Computed values

| Compound | Space group | Theory | Eu spin magnetic moment ms [μ_B] |
|---|---|---|---|
| TiEuO3 | Pm-3m, No. 221 | r2SCAN+D3 | 6.68 |